Calculated properties

compound	system	method	remark	result
orthorhombic-I zirconium oxide	substitutional chlorine on the oxygen site, multiplicity 8, Wyckoff letter c, fractional position 0.13, 0.71, 0.37	r2SCAN with HSE06 band edges	further charges may be stable	trap level Et − Ev (+/0) 4.77 eV; donor ionization energy (+/0) 0.61 eV
calcite-type scandium orthoborate	substitutional beryllium on the boron site	r2SCAN with HSE06 band edges	further charges may be stable	acceptor ionization energy (0/-) 1.40 eV; trap depth Ec − Et (0/-) 4.89 eV